When Co₂GeLi [Fm-3m] is calculated with GGA-PBEsol, the cell volume is 168.8 Å³ and the number of atoms in the cell is 16. When BiPdTe₃ [R3m] is calculated with GGA-PBE, the cell volume (hexagonal axes) is 432.6 Å³ and the number of atoms in the cell is 15. When Mg7Zn16GeS24 [Pm] is calculated with r2SCANh, the cell volume (Z = 1) is 996.5 Å³. We ran r²SCAN on Ba₆Ca₂Sr [Fmmm] and found that its cell volume is 2186 Å³, its number of atoms in the cell is 36 and its volume per atom is 60.73 Å³.